When tetragonal RuCoSrGe2 in #119 is calculated with HSE, the lowest optical phonon at the zone centre (negative if imaginary) is 127.2 cm⁻¹.

We ran HSE on tetragonal ordered LaCoGe0.5Si0.5 in #99 (remark: doubtful: it relaxed to a cell whose proportions differ from the given one's by over 8%) and found that its lowest optical phonon at the zone centre (negative if imaginary) is 104.2 cm⁻¹.